DFT results

According to DFT-r2SCAN, Zr6CO2N3 in C2/m has a N(E_F) of 0.36 per eV per atom.
According to r2SCAN+rVV10, LaRhBi2 in P4/nmm has a N(E_F) of 0.57 per eV per atom.
At the DFT-r2SCAN level, AgCu2Mg3Y3 in P-62m shows a N(E_F) of 0.81 per eV per atom.
According to DFT-r2SCAN, Hf2Ga3 in Fdd2 has a N(E_F) of 0.42 per eV per atom.
At the r2SCAN+rVV10 level, CaSb6Y5 in C2/m shows a N(E_F) of 0.21 per eV per atom.
According to DFT-r2SCAN, RhRuScSi in F-43m has a N(E_F) of 0.075 per eV per atom.
At the DFT-r2SCAN level, NbV3W4 in P4/mmm shows a N(E_F) of 0.77 per eV per atom.
At the DFT-r2SCAN level, CoIrLa6Sn2 in C2/m shows a N(E_F) of 0.62 per eV per atom.
At the r2SCAN+rVV10 level, AsCu2Te4 in P-42m shows a N(E_F) of 0.57 per eV per atom.
At the DFT-r2SCAN level, Au2SbSe in Cm shows a N(E_F) of 0.27 per eV per atom.
According to r2SCAN+rVV10, Sb5Sc6Te in C2/m has a N(E_F) of 0.23 per eV per atom.
At the DFT-r2SCAN level, MgZrAg2 in P4/mmm shows a N(E_F) of 0.56 per eV per atom.
At the DFT-r2SCAN level, Ti5MoBi2 in I4/mmm shows a N(E_F) of 0.91 per eV per atom.
According to DFT-r2SCAN, HfPd5Pt6 in P2/m has a N(E_F) of 1.16 per eV per atom.
According to DFT-r2SCAN, Ag3BaZn in P6_3/mmc has a N(E_F) of 0.40 per eV per atom.
According to DFT-r2SCAN, AgB2Mg2Rh5 in P4/mbm has a N(E_F) of 0.38 per eV per atom.
At the DFT-r2SCAN level, Ca3In3Zn in C2/m shows a N(E_F) of 0.53 per eV per atom.
According to DFT-r2SCAN, Ga4La9 in I4/m has a N(E_F) of 0.87 per eV per atom.
According to DFT-r2SCAN, MgRh3Ga2 in P6/mmm has a N(E_F) of 0.58 per eV per atom.
At the DFT-r2SCAN level, Ag2In3RhY3 in P-62m shows a N(E_F) of 0.64 per eV per atom.
At the DFT-r2SCAN level, As2LaP3 in P2_1/m shows a N(E_F) of 0.049 per eV per atom.
According to DFT-r2SCAN, gamma2-AuZn3 has a N(E_F) of 0.25 per eV per atom.
At the DFT-r2SCAN level, Ni3Si4Y2Zn in P-4m2 shows a N(E_F) of 0.31 per eV per atom.
At the DFT-r2SCAN level, Ge2Ni8Si in C2/m shows a N(E_F) of 0.66 per eV per atom.
According to DFT-r2SCAN, MgRhV in I4/mmm has a N(E_F) of 0.41 per eV per atom.
According to DFT-r2SCAN, GaHf4Zn3 in Pmm2 has a N(E_F) of 0.68 per eV per atom.
According to DFT-r2SCAN, Pt2YZr in P2_1/m has a N(E_F) of 0.72 per eV per atom.
According to DFT-r2SCAN, Al17Pd8Si4 in I4_1/a has a N(E_F) of 0.27 per eV per atom.
At the DFT-r2SCAN level, Pd3Zn2In2 in C2/m shows a N(E_F) of 0.32 per eV per atom.
According to r2SCAN+rVV10, Ac3As2Se in Immm has a N(E_F) of 0.29 per eV per atom.
According to DFT-r2SCAN, Au4Ca11In9 in Cmmm has a N(E_F) of 0.44 per eV per atom.
At the DFT-r2SCAN level, CrMn3Ni12 in P4/mmm shows a N(E_F) of 0.58 per eV per atom.